{"compound": "rhombohedral N2 Sc1 Zr1", "space_group": "R-3m, #166", "method": "DFT (r2SCAN)", "E_f [eV per atom]": -2.10}
{"compound": "tetragonal Ru1 Sb2 U1", "space_group": "P4/nmm, #129", "method": "r²SCAN+rVV10", "bulk modulus K [GPa]": 88}
{"compound": "monoclinic ordered Hf0.5Ti0.5I2.5Br0.5", "space_group": "Cm, #8", "system": "SL with (m, n) = (1, 1)", "method": "PBEsol+DMFT", "maximum long-time d-shell magnetic moment in the paramagnetic phase [μ_B]": 1.632, "maximum short-time (τ = 0) d-shell moment [μ_B]": 1.971}
{"compound": "orthorhombic Bi2 Ti1", "space_group": "Pnma, #62", "system": "lattice parameters set to HfBi2 values", "method": "DFT (LDA)", "computed bandgap energy [eV]": 0.00}